DFT results

| compound | symmetry | method | remark | result |
|---|---|---|---|---|
| SrAl3Si | I4mm | r²SCAN | - | unit cell volume (Z = 2) 212.1 Å³ |
| LuInAl2O6 | R3 | AM05 | - | unit cell volume (hexagonal axes) 305.2 Å³; number of formula units Z 3 |
| HfBePb | Cmcm | r2SCAN+rVV10 | - | unit cell volume 222.1 Å³; number of formula units Z 4 |
| Si3C | R3m | LDA | - | unit cell volume (hexagonal axes) 168.5 Å³; number of atoms in the cell 12 |
| PbCdCl4 | P4/mmm | PET-MAD-S 1.6 (machine-learned potential) | - | unit cell volume 154.7 Å³; number of atoms in the cell 6 |
| SnPbSi | P-3m1 | r2SCAN+SOC | - | unit cell volume 189.4 Å³; number of atoms in the cell 6 |
| wurtzite gallium mononitride | P63mc | PET-OMAD-S (machine-learned potential) | - | unit cell volume 45.52 Å³; number of formula units Z 2 |
| Y4AlCl5 | C2/m | PBEsol | - | unit cell volume (20 atoms) 527.0 Å³ |
| Zr3Be3Si2B | P-62m | r²SCAN | - | unit cell volume (Z = 1) 122.6 Å³; volume per atom 13.62 Å³ |
| SnGeSeTe | Pmmm | r2SCAN-L | - | unit cell volume 219.9 Å³; number of formula units Z 2 |
| Ga16Mo7SeO48 | Fmmm | r2SCANh | - | unit cell volume (Z = 4) 2917 Å³ |
| SnGe9 | I-4m2 | MACE-MPA-0 (machine-learned potential) | - | unit cell volume 488.6 Å³; number of atoms in the cell 20 |
| In6N3P2As | Pmm2 | PBEsol | - | unit cell volume (12 atoms) 202.0 Å³ |
| 9R-barium manganese trioxide | - | PBEsol | not the ground state | unit cell volume (hexagonal axes) 576.9 Å³; number of atoms in the cell 45 |
| FeCo2Ni4 | R3m | MACE-MPA-0 (machine-learned potential) | - | unit cell volume (hexagonal axes) 233.2 Å³; number of formula units Z 3; volume per atom 11.10 Å³ |
| Zr3In2Al | P4/mmm | PBEsol | - | unit cell volume 122.6 Å³; number of atoms in the cell 6; volume per atom 20.44 Å³ |
| SrIBr | C2/m | r2SCAN+rVV10 | - | unit cell volume 495.4 Å³; number of formula units Z 4 |
| dicobalt boride (Co2B) | P63/mmc | LDA | doubtful | unit cell volume (6 atoms) 50.58 Å³ |
| O2N2H4S | Fdd2 | PBE | - | unit cell volume (72 atoms) 925.9 Å³ |
| lead zirconate titanate 50/50 (Pb2ZrTiO6) | Pmm2 | r²SCAN | - | unit cell volume (10 atoms) 138.4 Å³ |
| Ra3La4O9 | R3 | r²SCAN | - | unit cell volume (hexagonal axes, Z = 3) 974.9 Å³; volume per atom 20.31 Å³ |
| LiTiPdGa | F-43m | PET-OMAD-S+D3(BJ) (machine-learned potential) | - | unit cell volume (Z = 4) 213.9 Å³ |
| HfTiNbZn | P4mm | HSEsol | - | unit cell volume (4 atoms) 69.76 Å³ |
| 2H-gold | - | optB88-vdW | - | unit cell volume 37.04 Å³; number of atoms in the cell 2 |